DFT results

DFT (PBE) run on NbMo [R-3m] finished: unit cell volume (hexagonal axes) = 104.8 Å³, number of formula units Z = 3
PET-OMat-S (machine-learned potential) run on V8Ir [I4/mmm] finished: unit-cell volume (18 atoms) = 242.4 Å³, volume per atom = 13.47 Å³
r2SCAN meta-GGA run on V3Mo [P4/mmm] finished: unit cell volume (Z = 1) = 55.22 Å³, volume per atom = 13.80 Å³
MACE-MPA-0 (machine-learned potential) run on NdCuSi [P6_3/mmc] finished: unit-cell volume = 122.2 Å³, number of atoms in the cell = 6
PET-OMAD-S (machine-learned potential) run on InGaAl4SbAs5 [Cm] finished: unit-cell volume (24 atoms) = 593.5 Å³
r²SCAN+rVV10 run on BiNbO5 [Immm] finished: unit cell volume = 194.7 Å³, number of formula units Z = 2
GFN1-xTB (tight binding) run on GaAs [P6_3/mmc] finished: unit cell volume (4 atoms) = 79.26 Å³
MACE-MPA-0 (machine-learned potential) run on MgGeO3 [C2/m] finished: cell volume V (20 atoms) = 209.5 Å³